Calculations on the Ac-Pt-In compound AcPt$_{2}$In$_{4}$ (Pnma, No. 62) with DFT-PBEsol yield a resistivity scaling figure of merit ρ$_{0}$ × λ of 20.0 10⁻¹⁶ Ω m², a ρλ along the best axis of 10.7 10⁻¹⁶ Ω m², a resistivity scaling figure of merit ρ$_{0}$ × λ (worst axis) of 42.6 10⁻¹⁶ Ω m² and a current spin polarization (I$_{maj}$ − I$_{min}$)/(I$_{maj}$ + I$_{min}$) of 0.00 %.

Calculations on Mg3AlHfTi3N8 (R-3m) with DFT (r2SCAN) yield a resistivity scaling figure of merit ρ$_{0}$ × λ of 24.3 10⁻¹⁶ Ω m², a ρλ along the best axis of 24.1 10⁻¹⁶ Ω m², a resistivity scaling figure of merit ρ$_{0}$ × λ (worst axis) of 24.8 10⁻¹⁶ Ω m² and a current spin polarization (I$_{maj}$ − I$_{min}$)/(I$_{maj}$ + I$_{min}$) of 0.00 %.